DFT results

## D03 Fe3Ga (Fm-3m)
r²SCAN results
conventional cell volume (Z = 4): 194.6 Å³

## BOF (Pbca, #61)
r²SCAN+D4 results
volume of the unit cell (24 atoms): 221.0 Å³

## Sc5AsS4 (C2/m)
r²SCAN results
unit cell volume: 365.0 Å³
number of formula units Z: 2

## CsIF6 (R-3, #148)
r²SCAN+D3(BJ)-ATM results
conventional cell volume (hexagonal axes, Z = 3): 444.1 Å³

## La3GdO (Pm-3m, #221)
r²SCAN results
unit cell volume (Z = 1): 141.1 Å³

## Sc2AsSe (P63/mmc, #194)
r²SCAN results
cell volume V: 165.0 Å³
number of formula units Z: 2
volume per atom: 20.62 Å³

## Zn16Ge15Sb32Po (P-4, #81)
HSEsol results
cell volume V (Z = 1): 1812 Å³
volume per atom: 28.32 Å³

## LiBaBi (P63/mmc, #194)
r²SCAN results
volume of the conventional unit cell (Z = 2): 201.8 Å³

## Ca3V2Si4O14 (C2/c)
r²SCAN+U results
volume of the unit cell: 1082 Å³
number of formula units Z: 4
volume per atom: 11.76 Å³

## ZrCl3 (R-3c)
r²SCAN+D4 results
volume of the unit cell (hexagonal axes, 24 atoms): 605.5 Å³
volume per atom: 25.23 Å³

## CaHfO3 (R3c, #161)
r²SCAN results
unit cell volume (hexagonal axes, Z = 6): 390.2 Å³

## CaLaAgSe2S (Cmcm, #63)
r²SCAN+rVV10 results
unit-cell volume: 596.2 Å³
number of formula units Z: 4